First-principles data

| Formula | Symmetry | Case | Functional | Remark | Result |
|---|---|---|---|---|---|
| tetragonal Mg2CdZnSe4 | I-42m | point defect Li_Cd | r²SCAN+rVV10 with HSE06 band edges | further charges may be stable | E_ZPL (electron capture, initial charge 0) 2.10 eV; relaxation energy E_rel (electron capture, initial charge 0) 0.65 eV; mean phonon energy of the q → q − 1 electron-capture transition with q = 0 24 meV; lower bound on the electron–phonon coupling strength (Huang–Rhys S) for electron capture at defect charge 0 26.9; classical barrier for nonradiative electron capture in the 0 charge state 0.81 eV; PL band maximum ħω_max for radiative capture of a CBM electron in charge state 0 1.45 eV |
| monoclinic Cs2Ge2S5 | C2/c | - | r²SCAN+rVV10 | - | distance to the convex hull 0.0 meV/atom; atomization energy per atom 3.74 eV per atom; density ρ 3.39 g/cm^3 |